Compound, Space group, Theory, Result
La3RhPt2Sn3, P-62m, DFT-r2SCAN, energy above the ground-state hull 0.0 meV atom⁻¹; energy of cohesion 5.39 eV per atom; electronic density of states at the Fermi level N(EF) 0.29 per eV per atom; bare Sommerfeld coefficient 6.21 mJ/(mol K²); density 9.89 g/cm^3; formation enthalpy with spin-orbit coupling -1.116 eV per atom
monoclinic Y₂RhCu, P2₁/m, DFT-r2SCAN, energy above the ground-state hull 0.0 meV atom⁻¹; energy of cohesion 4.98 eV per atom; electronic density of states at the Fermi level N(EF) 0.77 per eV per atom; bare Sommerfeld coefficient 7.28 mJ/(mol K²); density 6.68 g/cm^3
monoclinic KBa₂TeO₆, P2₁/c, DFT-r2SCAN, energy above the ground-state hull 55 meV atom⁻¹; energy of cohesion 4.50 eV per atom; electronic density of states at the Fermi level N(EF) 0.30 per eV per atom; bare Sommerfeld coefficient 7.1 mJ/(mol K²); density 5.29 g/cm^3; formation enthalpy with spin-orbit coupling -2.066 eV per atom
tetragonal CaRhIrGe₂, I4̄m2, DFT-r2SCAN, energy above the ground-state hull 0.0 meV atom⁻¹; energy of cohesion 5.29 eV per atom; electronic density of states at the Fermi level N(EF) 0.25 per eV per atom; bare Sommerfeld coefficient 3.00 mJ/(mol K²); density 8.91 g/cm^3; formation enthalpy with spin-orbit coupling -0.797 eV per atom